r2SCAN+SOC run on I8 In2 Ru1 (C2/m) finished: valence-band spin splitting Δ_v = 0.00 meV, spin-splitting parameter α of the valence band = 0.00 eV Å, CB spin splitting = 0.00 meV, linear spin-splitting coefficient of the conduction band = 0.00 eV Å
HSE06 run on Cu4 Pt1 (I4/m) finished: lowest zone-centre optic mode frequency (negative when imaginary) = 126.5 cm-1
HSE06 run on F6 Ge1 Zr1 (Fm-3m) finished: theoretical band-gap energy = 5.87 eV
r2SCAN run on Au5 Sc6 (Immm) finished: interband imaginary permittivity ε″ at 0.5 eV = 96, interband imaginary permittivity ε″ at 0.75 eV = 64, interband imaginary permittivity ε″ at 1 eV = 28, interband imaginary permittivity ε″ at 1.25 eV = 17, interband imaginary permittivity ε″ at 1.5 eV = 11, interband imaginary permittivity ε″ at 2 eV = 6.9
r2SCAN run on rocksalt MgO, missing magnesium atom paired with titanium at the magnesium position finished: E_bind (energy cost of separating the pair) for (Ti_Mg–v_Mg)[2+] formed from Ti_Mg[2+] + v_Mg[0] = 0.66 eV, E_bind (energy cost of separating the pair) for (Ti_Mg–v_Mg)[1+] formed from Ti_Mg[2+] + v_Mg[1-] = 1.32 eV, E_bind (energy cost of separating the pair) for (Ti_Mg–v_Mg)[0] formed from Ti_Mg[2+] + v_Mg[2-] = 2.01 eV, E_bind (energy cost of separating the pair) for (Ti_Mg–v_Mg)[1-] formed from Ti_Mg[1+] + v_Mg[2-] = 1.10 eV, E_bind (energy cost of separating the pair) for (Ti_Mg–v_Mg)[2-] formed from Ti_Mg[0] + v_Mg[2-] = 0.18 eV
r2SCAN run on Er1 Ge1 Ni1 (Pnma) finished: optical absorption per unit volume of a small spherical particle in water between 400 and 700 nm = 16 μm²/μm³, optical absorption per unit volume of a small spherical particle in water between 700 and 1350 nm = 7.2 μm²/μm³
DD-RSH-CAM run on MgSiO3 perovskite, silicon interstitial (remark: further charges may be stable) finished: (2+/4+) defect level above the top of the valence band = 4.50 eV, (2+/4+) defect level below the bottom of the conduction band = 5.37 eV, (0/2+) defect level above the top of the valence band = 7.26 eV, (0/2+) defect level below the bottom of the conduction band = 2.62 eV
r2SCAN run on Ga6 Zn7 (R-3m) finished: ρ × λ (worst axis) = 11.7 ×10⁻¹⁶ Ω m²
SevenNet-l3i5+D3(BJ) (machine-learned potential) run on Ge1 O8 Si1 Ti2 (I-4m2) finished: E_form = -2.54 eV atom⁻¹
r2SCAN run on Ge1 Si1 (Pmma) finished: electron Fröhlich parameter α_e = 0.002, e⁻ polaron binding energy = 0.029 meV, electron polaron effective mass = 0.45 m_0, Frohlich coupling strength for holes = 0.001, polaron binding energy E_p (holes) = 0.017 meV, m_pol (holes) = 0.17 m_0
r2SCAN run on alpha-BaZn2P2 finished: formation energy relative to the convex hull = 0.0 meV/atom, E_coh = 3.19 eV atom⁻¹, ρ = 5.17 g cm⁻³
r2SCAN+rVV10 run on Br12 Pb1 Sr5 (C2/m) finished: average Bader volume of Sr = 19.8 Å³, average Bader volume of Pb = 25.5 Å³, average Bader volume of Br = 42.8 Å³
TM run on Ti3HfC4 (Cmmm), -1% biaxial strain in the (001) plane finished: volume per atom = 10.5 A^3/atom
r2SCAN run on Co3 Mn1 Sc2 (P6_3/mmc) finished: ρ × λ (worst axis) = 17.3 ×10⁻¹⁶ Ω m², degree of spin polarization of the current = 24 %
r2SCAN run on Ba4 O10 Ti3 (Fmm2), (010) surface plane finished: surface ionization potential (IP) = 3.29 eV
r2SCAN+U run on Bi1 F6 Ni1 (P312) finished: net magnetization = 0.14 Bohr magnetons per atom
r2SCAN run on Ag1 Ca2 (I4/mcm) finished: stiffness matrix element C11 = 49.4 GPa, stiffness matrix element C12 = 22.1 GPa, stiffness matrix element C13 = 20.8 GPa, stiffness matrix element C33 = 45.5 GPa, stiffness matrix element C44 = 10.4 GPa, stiffness matrix element C66 = 14.7 GPa
r2SCAN with HSE06 band edges run on Ba1 O8 P2 Pd1 (C2/m), fluorine at the oxygen position, crystallographic site 4i, (x, y, z) = (0.32, 0, 0.88) (remark: further charges may be stable) finished: unpaired-electron count n_unp at a net charge of +1 = 0.00, unpaired-electron count n_unp at a net charge of 0 = 1
r2SCAN+rVV10 run on La6Bi2AsTe3 (C2/m) finished: G-modulus = 31.8 GPa, modulus of elasticity = 80.8 GPa, Poisson ratio = 0.27, ρ = 6.97 g cm⁻³, modulus of hydrostatic compression = 58.6 GPa, A_U = 2.1
r2SCAN shifted to the HSE06 gap run on Mg3 Nb2 O8 (C2/m) finished: absorption threshold for vertical transitions at α = 1 μm⁻¹ = 6.14 eV, theoretical energy difference ΔE (absorption onset minus band gap) = 0.20 eV, absorption threshold for vertical transitions at α = 10 μm⁻¹ = 6.42 eV, optical absorption coefficient for vertical transitions at a wavelength of 589 nm = 0.00 per μm, maximum theoretical PV efficiency for a 0.5-micrometer-thick absorber (direct absorption only) = 0.0 %
r2SCAN run on Sc4O5 (I4/m), no spin finished: volume per atom = 11.6 A^3/atom
r2SCAN run on As2 Mg1 Se4 (C2/m) finished: formation energy relative to the convex hull = 109 meV/atom, E_coh = 2.92 eV atom⁻¹, ρ = 4.92 g cm⁻³
r2SCAN+rVV10 run on Br3 Cd1 F1 Tl2 (Immm) finished: m_e* along a = 0.28 m_0, electron effective mass along the b axis = 0.34 m_0, m_e*[001] = 22 m_0
r2SCAN run on Co1 Fe3 (R-3m) finished: L* = 78, colour parameter a* = 0.00, CIELAB b* = 0.00, metric chroma C*_ab = 0.00